First-principles data

We ran derived from DFT (r²SCAN) on chalcopyrite SnBeAs2 and found that its r2SCAN mean-field band gap underlying one-shot GW is 0.99 eV.